Calculated properties

rock-salt strontium monoselenide was studied in HSE06 hybrid DFT (remark: of the electrons alone, at long wavelengths), where its refractive index equals 2.15 and its birefringence equals 0.000. Experimentally, it has a refractive index of 2.22 (at 589 nm).
2H-aluminium nitride was studied in RPBE (remark: of the electrons alone, at long wavelengths), where its refractive index equals 2.14 and its birefringence equals 0.0522. Experiment gives it a refractive index of 2.15 (at 413.3 nm).
B3 beryllium telluride (on the r2SCAN structure) was studied in r²SCAN with independent particles and HSE06's gap, at 589 nm, where its refractive index equals 2.73 and its birefringence equals 0.000. When it is measured, the refractive index is 2.65 (at 589 nm).
rock-salt sodium fluoride (on the r2SCAN structure) was studied in HSE06 hybrid DFT (remark: on the structure from r²SCAN, of the electrons alone, at long wavelengths), where its refractive index equals 1.33 and its birefringence equals 0.000. Experimentally, it has a refractive index of 1.319 (at 1480 nm).
Within DFT (PBE), zinc-blende aluminum monophosphide (F-43m, No. 216) (remark: of the electrons alone, at long wavelengths) is found to have a refractive index of 2.85 and a birefringence of 0.000. In the lab, AlP (F-43m) shows a refractive index of 3 (zincblende, 298 K).
Within HSE06 hybrid DFT, monoclinic double perovskite Sr2InNbO6 (remark: of the electrons alone, at long wavelengths) is found to have a refractive index of 2.02 and a birefringence of 0.00805.